CsCu3Zn2V2O10Cl in C2; r2SCAN+U; hull distance: 11 meV per atom; density ρ: 4.20 g cm⁻³
film of YPd3 on 4H-SiC(000-1); r2SCAN with HSE06 band edges (remark: this method failed its lab check); n-type Schottky barrier height: 0.75 eV; p-type Schottky barrier height: 2.38 eV
Fe6CoNi5 in P2/m; LDA (remark: doubtful: it includes the strain energy of another functional's geometry); formation energy: -0.01 eV atom⁻¹
Ag3Au12Zn in P4/mmm; r2SCAN; absorption cross section per unit volume of a small sphere in water from 400 to 700 nm: 32 μm²/μm³; absorption cross section per unit volume of a small sphere in water from 700 to 1350 nm: 0.97 μm²/μm³
Sc5MgZr4 in P4/mmm; r2SCAN; bulk modulus B0: 64 GPa
Cs2Na2OIBr in I4mm; rSCAN; calculated Eg^dir: 1.990 eV
Pu3Cl3F5 in P-62m; HSE06; calculated energy gap for one spin direction: 6.43 eV
CsSn4O8 in I4/m; r2SCAN; EFG tensor eigenvalue Vzz for Cs: 6.60 ×10²¹ V/m²; electric field gradient asymmetry η at the cesium nucleus: 0.00; size of the Cs NMR quadrupolar coupling CQ: 0.548 MHz; highest Cs NQR frequency: 0.117 MHz; EFG tensor eigenvalue Vzz for Sn: 6.67 ×10²¹ V/m²; electric field gradient asymmetry η at the tin nucleus: 0.12
Ca5Sn4 in C2/m; r2SCAN; number of 5s electrons per tin atom in filled states: 1.6; centre of gravity of the occupied Sn 5s states with respect to the Fermi energy: -7.44 eV; number of 5p electrons per tin atom in filled states: 3.8; centre of gravity of the occupied Sn 5p states with respect to the Fermi energy: -2.13 eV
orthorhombic carnegieite NaAlSiO4, point defect Al_{Si}, site 4a at 0.22 0.05 0.37, in the growth that favours it most; r2SCAN with HSE06 band edges; defect formation energy of the +1 charge state for EF at the valence band edge: 2.47 eV; defect formation energy of the 0 charge state for EF at the valence band edge: 2.25 eV; defect formation energy of the -1 charge state for EF at the valence band edge: 4.04 eV
Ca2Pt3Al9 in Cmcm; r2SCAN; nearest-neighbour Pt–Al distance: 2.57 Å; nearest-neighbour Ca–Al distance: 3.04 Å
ZnAl5 in P4/mmm; r2SCAN; bulk modulus B0: 92 GPa
Tl3UCl7 in P1; r2SCAN+U; hull distance: 21 meV per atom; density ρ: 5.14 g cm⁻³
BaHfCuAs3 in Cmcm; r2SCAN; Re εr at 633 nm wavelength: 5.5; imaginary part of the dielectric function at 633 nm: 8.9
MnAu5 in P-62m; PET-OMat-S (machine-learned potential); volume per atom: 17.5 Å³/atom
YAuO2 in R-3m; HSE06; calculated electronic band gap: 3.64 eV
RuIrO4 in Cmmm; r2SCAN; slope of ln(magnetic moment) vs. ln(volume): 3.80; inverse volume compressibility: 279 GPa
SrHN in I4mm, (100) surface, 9.4 Å film; HSE06; surface electron affinity χ: 1.29 eV
SrCuScSe2S in Cmcm, point defect N_{S}; r2SCAN with HSE06 band edges; E(0/-) - E_VBM: 0.02 eV; E_CBM - E(0/-): 1.59 eV
Ba2ScO3F in I4mm, point defect V_{O}, site 4b at 0 0.5 0.14; r2SCAN with HSE06 band edges (remark: further charges may be stable); emission FWHM at room temperature for hole capture in charge state +1: 0.63 eV
(111)-oriented pyrochlore yttrium dititanate surface in Fd-3m; r2SCAN; surface formation energy: 1.26 J m-2
Mg6NiMnO8 in P4/mmm, at 600 K; r2SCAN+U; intragrain lattice thermal conductivity along a for a grain size of 100 nm: 8.0 W/(m·K); b-axis κph within one 100 nm crystallite: 8.0 W/(m·K); intragranular κ_lat along the c axis (grain size 100 nm): 5.1 W/(m·K)
BaYAuTeSe2 in Cmcm, holes; r2SCAN+SOC (remark: The undoped crystal's own electrons and holes change the coefficient by 10 μV/K or more up to 10¹⁸ per cm³ at 900 K, and the second set's often at heavier doping and lower temperature too. Those values hang on the gap, and on giving electrons and holes the same relaxation time. r2SCAN usually makes a gap too narrow. HSE06 gives these bands a gap of 1.43 eV); Seebeck coefficient S at room temperature and doping concentration 1e+18 cm⁻³: 470 uV/K; Seebeck coefficient S at room temperature and doping concentration 1e+19 cm⁻³: 277 uV/K; Seebeck coefficient S at room temperature and doping concentration 1e+20 cm⁻³: 110 uV/K; Seebeck coefficient S at room temperature and doping concentration 1e+21 cm⁻³: 29 uV/K
TaNi2(001) deposited on In4Sn3O12(01-1); r2SCAN+rVV10; shortest distance across the interface: 1.87 Å; interface dipole: 0.168 eV